Simulation summary

CdNiF4 in Cmmm by r2SCAN+U shifted to the HSE06 gap -> refractive index at long wavelengths 1.54, electronic permittivity 2.38, refractive index at 589 nm 1.56, birefringence at long wavelengths 0.030, birefringence at 589 nm 0.031, Abbe number 62
Nb2.25Mo0.75B2 in P4/mbm, statistically disordered mixed crystal by DFT-r2SCAN -> volume 12 Å³/atom
Nb2V3W in R-3m by DFT-r2SCAN -> reflectance (450 nm) 63 %, reflectance (550 nm) 63 %, reflectance (633 nm) 62 %, reflectance (650 nm) 62 %
Na2SrAg2As2 in R-3m by DFT-r2SCAN -> sunlight absorbed by an opaque piece 65 %, daylight through a 10 nm film 36 %, width of hyperbolic range 0.00 eV, mean interband ε2 from 800 to 2500 nm 4.2
LiSr2(CN2)Br3 in Fd-3m, Br vacancy by DD-RSH-CAM -> transition level above valence band (+1/0) 5.02 eV, transition level below conduction band (+1/0) 1.69 eV, transition level above valence band (0/-1) 5.39 eV, transition level below conduction band (0/-1) 1.31 eV
RuRhAl2 in P4/mmm by DFT-r2SCAN -> interband ε2 (3 eV) 11, interband ε2 (5 eV) 5.3
ZnCoF6 in R-3 by DFT-HSE06 -> sizes of the largest moments within atomic spheres (Co) 0.93 μB
Ag2CoMnCl6 in R3 by r2SCAN+U -> energy above hull 33 meV/atom, density 4.16 g/cm³
FeSn2Ge in P-3m1 by DFT-r2SCAN -> density 5.88 g/cm³, energy above competing phases 72 meV/atom, cohesive energy 3.72 eV/atom, states at Fermi level 0.34 per eV per atom
SrSn(PO4)2 in C2/m by DFT-r2SCAN -> nearest neighbours (P–O) 1.50 Å, nearest neighbours (Sn–O) 2.00 Å, nearest neighbours (Sr–O) 2.58 Å
HfTi2SiO8 in Cmm2, bismuth substitutional on titanium (Bi_Ti) (site 2 of 2), 1-in-4 replacement by DFT-r2SCAN (remark: doubtful) -> net spin moment of the cell 0.500 μB, largest spin moment on one atom 0.082 μB
Sc6CSe3S2 in C2/m by DFT-r2SCAN -> bulk modulus 98 GPa
NaCu3Sb2 in P-3m1 by DFT-r2SCAN -> bulk modulus 48 GPa
Ca2RhCu2 in Immm by DFT-r2SCAN -> width of hyperbolic range 0.00 eV, mean interband ε2 from 800 to 2500 nm 24
Ti2VO4 in Fdd2 by r2SCAN+U -> hole mass (along b) 2.5 m_e, hole mass (along a) 4.4 m_e, hole mass (along c) 7.1 m_e
Li3Ba2AgTe4 in P-3m1 by r2SCAN+rVV10 -> shear modulus 18 GPa, Young's modulus 45 GPa